First-principles data

- intermetallic WCo2Ni [Ama2]: r2SCAN total magnetic moment 0.00 μB/formula unit
- strontium iron oxide Sr3Fe2O5 [Immm]: r2SCAN+U total magnetic moment 0.00 μB/formula unit